Crystal; Space group; Functional; Result
Al₆CaFe₆; Immm; DFT (r2SCAN); "ħω_p 3.36 eV; rms band velocity at the Fermi level 3.67 ×10⁵ m/s; ρ·λ 18.7 ×10⁻¹⁶ Ω m²; ω_p,min 2.47 eV; highest plasma frequency ω_p in any direction 4.60 eV; figure of merit ρλ along the optimal transport axis 10.9 ×10⁻¹⁶ Ω m²"
Ca₂GeP₃Rh₄; P4̄m2; DFT (r2SCAN); "ħω_p 3.81 eV; rms band velocity at the Fermi level 5.03 ×10⁵ m/s; ρ·λ 17.8 ×10⁻¹⁶ Ω m²; ω_p,min 2.20 eV; highest plasma frequency ω_p in any direction 4.40 eV; figure of merit ρλ along the optimal transport axis 13.3 ×10⁻¹⁶ Ω m²"
Ac₂BaTl₃; P4/mmm; DFT (r2SCAN); "ħω_p 4.07 eV; rms band velocity at the Fermi level 5.77 ×10⁵ m/s; ρ·λ 19.5 ×10⁻¹⁶ Ω m²; ω_p,min 3.34 eV; highest plasma frequency ω_p in any direction 4.39 eV; figure of merit ρλ along the optimal transport axis 16.1 ×10⁻¹⁶ Ω m²"
PdTi₃; Pm3̄n; DFT (r2SCAN); "ħω_p 3.14 eV; rms band velocity at the Fermi level 2.64 ×10⁵ m/s; ρ·λ 13.9 ×10⁻¹⁶ Ω m²; spin polarization P of the electric current 13 %"
La2MnNi4Ge3; P-4m2; DFT (r2SCAN); "ħω_p 2.70 eV; rms band velocity at the Fermi level 3.08 ×10⁵ m/s; ρ·λ 22.1 ×10⁻¹⁶ Ω m²; ω_p,min 1.73 eV; highest plasma frequency ω_p in any direction 3.08 eV; figure of merit ρλ along the optimal transport axis 16.8 ×10⁻¹⁶ Ω m²"
Bi₄Ni₂Rh; C2/m; DFT (r2SCAN); "ħω_p 4.44 eV; rms band velocity at the Fermi level 5.76 ×10⁵ m/s; ρ·λ 15.5 ×10⁻¹⁶ Ω m²; ω_p,min 3.32 eV; highest plasma frequency ω_p in any direction 5.31 eV; figure of merit ρλ along the optimal transport axis 11.5 ×10⁻¹⁶ Ω m²"
Rh4GaAs; Pmc21; DFT (r2SCAN); "ħω_p 2.45 eV; rms band velocity at the Fermi level 1.98 ×10⁵ m/s; ρ·λ 18.1 ×10⁻¹⁶ Ω m²; ω_p,min 2.30 eV; highest plasma frequency ω_p in any direction 2.58 eV; figure of merit ρλ along the optimal transport axis 16.9 ×10⁻¹⁶ Ω m²"
AlLa₂Ni₄Si; P3̄m1; DFT (r2SCAN); "ħω_p 4.32 eV; rms band velocity at the Fermi level 4.12 ×10⁵ m/s; ρ·λ 12.0 ×10⁻¹⁶ Ω m²; ω_p,min 2.90 eV; highest plasma frequency ω_p in any direction 4.88 eV; figure of merit ρλ along the optimal transport axis 9.65 ×10⁻¹⁶ Ω m²"
Fe3Pt4Cu2; C2/m; DFT (r2SCAN); "ħω_p 4.81 eV; rms band velocity at the Fermi level 5.55 ×10⁵ m/s; ρ·λ 15.1 ×10⁻¹⁶ Ω m²; ω_p,min 4.52 eV; highest plasma frequency ω_p in any direction 5.15 eV; figure of merit ρλ along the optimal transport axis 13.6 ×10⁻¹⁶ Ω m²"
DyNiSn; P6̄2m; DFT (r2SCAN); "ħω_p 2.88 eV; rms band velocity at the Fermi level 4.23 ×10⁵ m/s; ρ·λ 25.6 ×10⁻¹⁶ Ω m²; ω_p,min 2.42 eV; highest plasma frequency ω_p in any direction 3.63 eV; figure of merit ρλ along the optimal transport axis 15.3 ×10⁻¹⁶ Ω m²"
OSn₂Ti₆; I4/mmm; DFT (r2SCAN); "ħω_p 2.00 eV; rms band velocity at the Fermi level 1.87 ×10⁵ m/s; ρ·λ 24.4 ×10⁻¹⁶ Ω m²; ω_p,min 1.43 eV; highest plasma frequency ω_p in any direction 2.82 eV; figure of merit ρλ along the optimal transport axis 12.4 ×10⁻¹⁶ Ω m²"
AgMg₃Pd₅; P6₃/mcm; DFT (r2SCAN); "ħω_p 5.39 eV; rms band velocity at the Fermi level 7.38 ×10⁵ m/s; ρ·λ 13.0 ×10⁻¹⁶ Ω m²; ω_p,min 5.38 eV; highest plasma frequency ω_p in any direction 5.41 eV; figure of merit ρλ along the optimal transport axis 12.2 ×10⁻¹⁶ Ω m²"